Crystal & Space group & Method & Remark & B/G & Longitudinal sound velocity [km s⁻¹] & Transverse sound velocity [km s⁻¹] & Mean sound speed [km s⁻¹] & Debye temperature [K] & Amorphous limit of the lattice thermal conductivity [W/(m·K)] \\
\hline
LaYGa & Pnma & r²SCAN & metallic, and in good metals electrons carry most of the heat & 2.27 & 3.77 & 1.99 & 2.22 & 215 & 0.46 \\
ordered Sr$_4$As$_{0.5}$P$_{2.5}$ & I$\bar{4}$ & r2SCAN+rVV10 & metallic, and in good metals electrons carry most of the heat & 1.87 & 4.40 & 2.46 & 2.74 & 268 & 0.56 \\
BaTm2O4 & Pnma & r²SCAN & - & 1.92 & 5.18 & 2.87 & 3.20 & 387 & 1.0 \\
Y$_8$CuAl$_2$ & C2/m & r²SCAN & metallic, and in good metals electrons carry most of the heat & 2.10 & 4.15 & 2.24 & 2.50 & 246 & 0.53 \\
CaAgGa$_3$ & I4mm & r²SCAN & metallic, and in good metals electrons carry most of the heat & 2.51 & 4.09 & 2.09 & 2.34 & 257 & 0.63 \\
ordered Sb$_2$Se$_{0.75}$S$_{2.25}$ & P$\bar{1}$ & r2SCAN+rVV10 & - & 1.81 & 3.21 & 1.81 & 2.01 & 204 & 0.44 \\
ZrIr$_6$Al$_5$ & Cmmm & r²SCAN & metallic, and in good metals electrons carry most of the heat & 2.18 & 5.36 & 2.86 & 3.19 & 392 & 1.0 \\
Sr$_2$InF$_7$ & P2$_1$/c & r²SCAN & - & 2.05 & 4.93 & 2.68 & 2.99 & 370 & 0.99 \\
Zr2Fe2In & Cmmm & r²SCAN & metallic, and in good metals electrons carry most of the heat & 2.24 & 4.80 & 2.54 & 2.84 & 321 & 0.79 \\
LaScGa2 & P4/mmm & r²SCAN & metallic, and in good metals electrons carry most of the heat & 1.90 & 4.42 & 2.46 & 2.74 & 289 & 0.65 \\
Fe4AlSi3 & P4/mmm & r²SCAN & metallic, and in good metals electrons carry most of the heat & 1.58 & 8.46 & 4.96 & 5.50 & 751 & 2.2 \\
C$_7$H$_9$NO$_4$S & P$\bar{1}$ & r2SCAN+rVV10 & - & 1.97 & 4.41 & 2.43 & 2.71 & 391 & 1.2 \\
La$_2$NiIr$_4$Si$_3$ & P$\bar{4}$m2 & r²SCAN & metallic, and in good metals electrons carry most of the heat & 2.71 & 4.82 & 2.40 & 2.69 & 308 & 0.79 \\
YHfCu$_2$ & P4/mmm & r²SCAN & metallic, and in good metals electrons carry most of the heat & 2.44 & 4.22 & 2.17 & 2.43 & 273 & 0.68 \\
Ti$_4$CuGa$_3$ & P4/mmm & r²SCAN & metallic, and in good metals electrons carry most of the heat & 1.68 & 6.03 & 3.47 & 3.85 & 464 & 1.2 \\
Ti3Ta3N & Fd-3m & r²SCAN & metallic, and in good metals electrons carry most of the heat & 3.31 & 4.76 & 2.21 & 2.49 & 296 & 0.82 \\